Calculated properties

At the r²SCAN level, cubic Al7Cu16Er6 [Fm-3m, No. 225] shows a superconducting transition temperature for μ* = 0.10 without 4f moments of 0.00 K and a superconducting transition temperature for μ* = 0.16 without 4f moments of 0.00 K.
According to r²SCAN, orthorhombic Nd2Li2Si3 [Cmcm, No. 63] has a superconducting transition temperature for μ* = 0.10 without 4f moments of 0.00 K and a superconducting transition temperature for μ* = 0.16 without 4f moments of 0.00 K.